Calculated properties

DFT-PBEsol run on IrRu3 in P-6m2, hexagonal finished: basal-plane resistivity due to electron-phonon scattering at 300 K = 7.079 uOhm cm, phonon-limited resistivity along the c axis at 300 K = 8.134 uOhm cm, electron-phonon coupling parameter = 0.403, electronic mean free path at T = 300 K = 7.791 nm
DFT-r2SCAN run on Ta2NbCN2 in Amm2 finished: DOS near EF (about ±0.2 eV) = 0.217 states/eV per atom, arithmetic mean of the Voigt and Reuss shear moduli = 177.1 GPa, Young's modulus (Voigt–Reuss–Hill average) = 445.3 GPa, Poisson's ratio (Voigt–Reuss–Hill average) = 0.257, longitudinal acoustic velocity (polycrystalline average) = 6.782 km/s, polycrystalline shear wave velocity = 3.878 km/s
optB88-vdW run on Cu2AgNi in I4/mmm, tetragonal (remark: doubtful) finished: DOS near EF (about ±0.2 eV) = 0.444 states/eV per atom
PET-OMAD-S (machine-learned potential) run on ZnSiN2 (zinc silicon nitride) in R-3m, rhombohedral, -1.6% biaxial strain in the (0001) plane finished: V/N = 8.3 Å3/atom
r²SCAN+U run on Sr2FeTiO6 in R-3m finished: computed smallest valence-to-conduction band separation at the same k-point = 1.02 eV
a learned potential, harmonic, on a structure that the potential relaxed and DFT didn't run on Pb3Cl2F4 in Amm2, orthorhombic finished: minimum optical mode frequency at Γ from a machine-learning force field (MLFF, imaginary modes negative) = -42 cm-1, ML-potential frequency of the top Gamma-point phonon excluding the LO shift = 337 cm-1, lowest cell-doubling zone-boundary phonon frequency (MLIP, imaginary modes shown as negative) = -49 cm-1, wavenumber of the largest imaginary mode from a machine-learned force field (written as negative, 0 if absent) = -49 cm-1, MLIP maximum phonon frequency = 379 cm-1
PET-OMAD-S (machine-learned potential) run on GaAl3Au2 in Pn-3m, cubic finished: B0 = 97 GPa
DFT-r2SCAN run on Ru4GdGe4Sb2 in I-42m, tetragonal finished: B0 = 150 GPa
DFT-HSE06 run on Rb2PtO2 in Immm finished: computed smallest valence-to-conduction band separation at the same k-point = 3.38 eV, density = 7.22 g cm⁻³, decomposition energy ΔEd (compound minus competing phases) = 30 meV atom⁻¹
an optimally tuned hybrid with spin-orbit coupling run on double perovskite barium indium tantalate finished: computed VBM–CBM gap = 6.49 eV
DFT-r2SCAN run on half-Heusler PtLuSb in F-43m, cubic finished: B0 = 115 GPa
r²SCAN+rVV10 run on Ca4Sb3 in I-43d, cubic finished: density = 4.17 g cm⁻³, decomposition energy ΔEd (compound minus competing phases) = 26 meV atom⁻¹, energy of cohesion = 3.65 eV atom⁻¹, N(EF) = 0.74 per eV per atom